Simulation summary

crystal & space group & functional & remark & result \\
\hline
La5Ge2Si & I4/mcm & r²SCAN & - & cell volume V 921.6 Å³; number of formula units Z 4; volume per atom 28.80 Å³ \\
Cu$_{2}$Bi & P6$_{3}$/mmc, #194 & PET-OMAD-S (machine-learned potential) & - & unit cell volume (6 atoms) 103.3 Å³ \\
Fe4Co3Pt2 & Imm2 & GGA-PBEsol & - & unit cell volume 216.8 Å³; number of atoms in the cell 18; volume per atom 12.05 Å³ \\
ferric arsenate & Cmmm, #65 & r²SCAN+U & - & cell volume V 118.4 Å³; number of formula units Z 2 \\
TiPdSi & P4/nmm, #129 & GGA-PBEsol & - & unit cell volume 91.16 Å³; number of atoms in the cell 6 \\
ScTiHfN & P$\bar{3}$m1, #164 & GGA-PBEsol & - & volume of the unit cell 124.8 Å³; number of atoms in the cell 8; volume per atom 15.60 Å³ \\
ZnBe$_{2}$Te$_{3}$ & Cc, #9 & r²SCANh & - & unit cell volume (Z = 4) 585.1 Å³; volume per atom 24.38 Å³ \\
B2 potassium fluoride & - & WC & - & cell volume V (Z = 1) 32.32 Å³ \\
MgGa2Se4 & I-42m & PET-OMat-S (machine-learned potential) & - & volume of the unit cell (Z = 2) 365.5 Å³ \\
Nb$_{2}$AlC & R$\bar{3}$m, #166 & r²SCAN+D3(BJ) & - & unit cell volume (hexagonal axes, 12 atoms) 175.2 Å³ \\
LaGd$_{4}$N$_{5}$ & R$\bar{3}$m, #166 & r²SCAN & - & volume of the conventional unit cell (hexagonal axes) 480.0 Å³; number of formula units Z 3 \\
Ag$_{2}$AuGa & Pnma, #62 & r²SCAN & - & unit cell volume 282.2 Å³; number of atoms in the cell 16 \\
monoclinic chromium(III) chloride & - & r²SCAN+D3 & D3 may have made this false & volume of the unit cell 355.7 Å³; number of atoms in the cell 16; volume per atom 22.23 Å³ \\
Rb$_{2}$P$_{5}$N & Fmmm, #69 & r²SCAN & - & cell volume (Z = 4) 1028 Å³ \\
NiVO4 & C2/c & r²SCAN+U & - & conventional cell volume 268.1 Å³; number of formula units Z 4 \\
MoNiB$_{2}$ & P2$_{1}$/m, #11 & MACE-MPA-0 (machine-learned potential) & - & conventional cell volume (8 atoms) 73.89 Å³ \\